DFT results

Fm-3m SrF2(110) on P21/c As2S3(010) by r2SCAN+rVV10 → work of separation 0.394 J/m², shortest distance across 2.69 Å, interface dipole -0.627 eV
ZnTe(110) deposited on SrCl2(111) by r2SCAN+rVV10 → work of separation 0.272 J/m², shortest distance across 2.47 Å, interface dipole 0.345 eV
Gd2O3(110) deposited on TiO2(100) [P4_2/mnm] by r2SCAN+rVV10 → work of separation 1.16 J/m², shortest distance across 1.79 Å, interface dipole -2.72 eV
VN(100) deposited on AlSb(100) by r2SCAN+rVV10 (remark: this method failed a lab check: work of separation) → work of separation 0.961 J/m²
Pd2B(101) deposited on NiSi2(110) by r2SCAN+rVV10 → work of separation 2.76 J/m², shortest distance across 2.09 Å, contact potential 0.573 eV
Pt(100) deposited on VN(100) by r2SCAN+rVV10 → work of separation 2.73 J/m², shortest distance across 2.04 Å, contact potential 1.97 eV
W(110) coating on CaTiO3(100) by r2SCAN+rVV10 (remark: this method failed a lab check: a work of adhesion's change between two substrates) → work of separation 2.03 J/m², work of adhesion (at most twice the metal's surface energy) 2.03 J/m², contact angle 119 degrees
Fd-3m La2Zr2O7(110) on F-43m HoNiSb(110) by r2SCAN+rVV10 → work of separation 0.934 J/m², shortest distance across 1.98 Å, interface dipole -1.64 eV